Calculated properties

We ran r2SCAN meta-GGA on RhLaGe2 (space group Cmcm) and found that its thermal pressure at 300 K (a) is 3.2 MPa/K, its thermal pressure at 300 K (b) is 3.1 MPa/K and its thermal pressure at 300 K (c) is 3.1 MPa/K. When orthorhombic RuB2 is calculated with r2SCAN meta-GGA, the thermal pressure at 300 K (a) is 4.7 MPa/K, the thermal pressure at 300 K (b) is 4.1 MPa/K and the thermal pressure at 300 K (c) is 3.7 MPa/K. We ran r²SCAN+U on Ba3NiO4 (space group R-3) and found that its thermal pressure at 300 K (a) is 3.7 MPa/K, its thermal pressure at 300 K (b) is 3.7 MPa/K and its thermal pressure at 300 K (c) is 3.7 MPa/K.